{"formula": "F6FeLiRb2", "sg": "R-3m, rhombohedral", "xc": "PBE+U", "volume of the conventional unit cell (hexagonal axes, Z = 6) [Å³]": 906.0}
{"formula": "LaScSe2", "sg": "R3m", "xc": "mBEEF", "volume of the conventional unit cell (hexagonal axes, Z = 3) [Å³]": 293.6}
{"formula": "Na13Nb4O17", "sg": "P-1", "xc": "r2SCAN", "volume of the conventional unit cell (34 atoms) [Å³]": 411.7}
{"formula": "NbReS2Te2", "sg": "Pmn21, orthorhombic", "xc": "r²SCAN+D3(BJ)", "volume of the conventional unit cell [Å³]": 266.9, "number of formula units Z": 2}
{"formula": "Cs2PtCl6", "sg": "Fm-3m", "xc": "PBEsol", "volume of the conventional unit cell [Å³]": 1061, "number of formula units Z": 4}
{"formula": "Cd31S8Se24Si", "sg": "Cm, monoclinic", "xc": "HSEsol", "volume of the conventional unit cell [Å³]": 3465, "number of atoms in the cell": 128}
{"formula": "PdSe2Te3", "sg": "P2/m, monoclinic", "xc": "PBEsol", "volume of the conventional unit cell (Z = 1) [Å³]": 154.8}
{"formula": "Ga4Al3NP6", "sg": "R3m", "xc": "r2SCAN", "volume of the conventional unit cell (hexagonal axes, 42 atoms) [Å³]": 794.4}
{"formula": "Cu2Li2S4Ti", "sg": "I-42m, tetragonal", "xc": "BLYP", "volume of the conventional unit cell [Å³]": 374.0, "number of atoms in the cell": 18}
{"formula": "Cr3Si-type AlNb3", "xc": "vdW-DF2", "volume of the conventional unit cell (8 atoms) [Å³]": 147.8}
{"formula": "N4Ti3", "sg": "R-3m, rhombohedral", "xc": "PET-OMat-S (machine-learned potential)", "volume of the conventional unit cell (hexagonal axes) [Å³]": 211.7, "number of formula units Z": 3}
{"formula": "Co6Hf4Mg3Zn", "sg": "Pm, monoclinic", "xc": "vdW-DF2", "volume of the conventional unit cell [Å³]": 236.2, "number of atoms in the cell": 14}